DFT results

rock-salt TaC (Fm-3m), +3.6% uniaxial strain along [001] by r²SCAN => ρ0λ within the basal plane 7.007 10⁻¹⁶ Ω m², c-axis resistivity–mean free path product 7.426 10⁻¹⁶ Ω m², strain energy 25.96 meV/atom, uniaxial stress σ (positive in tension) 20.64 GPa
TiTaNb2 (P4mm) by r²SCAN => ρ0λ within the basal plane 4.685 10⁻¹⁶ Ω m², c-axis resistivity–mean free path product 6.210 10⁻¹⁶ Ω m²
hexagonal close-packed Ti by PBE => ρ0λ within the basal plane 12.34 10⁻¹⁶ Ω m², c-axis resistivity–mean free path product 9.857 10⁻¹⁶ Ω m²
hcp Ca (P63/mmc), started as Cmcm by LDA => ρ0λ within the basal plane 31.24 10⁻¹⁶ Ω m², c-axis resistivity–mean free path product 13.93 10⁻¹⁶ Ω m², energy relative to the face-centred cubic (fcc) structure 9.26 meV/atom